1. ordered Ga2CS0.5Se0.5 [I-4]: DFT-r2SCAN conduction-band effective mass 0.30 m₀
2. ilmenite sodium niobium oxide: DFT-r2SCAN conduction-band effective mass 2.30 m₀
3. C12H17OP [P21]: r2SCAN+rVV10 conduction-band effective mass 7.30 m₀
4. Cs2ReBr5Cl [I4mm]: r2SCAN+rVV10 conduction-band effective mass 2.30 m₀
5. ZnNiPdF6 [P-31c]: r2SCAN+U conduction-band effective mass 3.00 m₀
6. Pb2CdS2Se [Cm]: SCAN conduction-band effective mass 0.26 m₀
7. RbLi2Be2H7 [Pnma]: DFT-r2SCAN conduction-band effective mass 0.71 m₀
8. TlCuHfS3 [Cmcm]: DFT-r2SCAN conduction-band effective mass 0.73 m₀
9. C24H30S2Se4 [P-1]: r2SCAN+rVV10 conduction-band effective mass 34.00 m₀
10. CdHg2BeTe4 [I-4]: DFT-r2SCAN conduction-band effective mass 0.07 m₀
11. PaHSe2 [R3m]: r2SCAN+rVV10 conduction-band effective mass 4.80 m₀
12. PbZn4Te2Se3 [Cm]: HSEsol+SOC conduction-band effective mass 0.72 m₀
13. InLaGe2O7 [C2/m]: DFT-PBEsol conduction-band effective mass 0.36 m₀
14. RhAsS [Pmn21]: DFT-r2SCAN conduction-band effective mass 0.46 m₀
15. Cs4Li3AgTi2Te8 [C2], (001) biaxial strain, ε = +1%: DFT-PBEsol conduction-band effective mass 1.87 m₀
16. Ac2AgSbO6 [C2/m]: DFT-r2SCAN conduction-band effective mass 0.37 m₀
17. ScAgOSe [P4/nmm]: DFT-r2SCAN conduction-band effective mass 0.28 m₀
18. SnAt2 [R-3m], cell parameters taken from PbAt2: DFT (LDA) conduction-band effective mass 0.17 m₀
19. C4H8BrNO2 [P212121]: r2SCAN+rVV10 conduction-band effective mass 4.90 m₀
20. CsLi2VO4 [I-42m]: LMBJ conduction-band effective mass 4.71 m₀
21. CaSn2S3 [I4/mmm]: rev-vdW-DF2 (remark: doubtful: the gap is so narrow that the bands may be inverted) conduction-band effective mass 0.11 m₀
22. C8H2O4F4·2H2O [P21/c]: r2SCAN+rVV10 conduction-band effective mass 6.20 m₀
23. LaAuMgSb2 [P3m1]: AM05 conduction-band effective mass 0.90 m₀
24. Ca5MgTe6 [C2/m]: r2SCAN+D3(BJ) (remark: doubtful) conduction-band effective mass 0.38 m₀